Simulation summary

formula  symmetry  theory  magnetic moment [μB per formula unit]
Sc7In3N2  Cmmm  r2SCAN  0.00